When orthorhombic Au₆Sr₅Ba [Cmmm] is calculated with r2SCAN, the energy above the convex hull is 58 meV atom⁻¹, the atomisation energy per atom is 3.39 eV atom⁻¹, the total DOS at the Fermi energy is 0.66 per eV per atom, the γ_band is 18.6 mJ/(mol K²), the D_calc is 8.60 g/cm^3 and the heat of formation with spin-orbit effects included is -0.750 eV atom⁻¹. When orthorhombic ordered Hf₀.₂₅Ti₀.₇₅ [Cmcm] is calculated with PBEsol+DMFT, the electronic heat capacity coefficient is 2.607 mJ/(mol K²). When trigonal Al₂Cr₃HfC₂ [P3m1] is calculated with PBEsol+DMFT, the electronic heat capacity coefficient is 15.456 mJ/(mol K²). We ran r2SCAN+rVV10 on glassy Si₂₅.₂Al₆.₂Mg₅.₄B₄.₅O₃₂.₃N₂₆.₄ (remark: a learned potential made the glass) and found that its vibrational entropy at 300 K is 1.47 k_B per atom and its zero-point energy per atom is 105 meV atom⁻¹.